{"formula": "SrMgH₄", "sg": "No. 36", "case": "holes in the valence band", "xc": "HSE06 with spin–orbit coupling", "maximum PF/τ at 300 K [×10¹⁰ W/(m K² s)]": 8.3, "maximum PF/τ at 600 K [×10¹⁰ W/(m K² s)]": 23, "maximum PF/τ at 900 K [×10¹⁰ W/(m K² s)]": 36}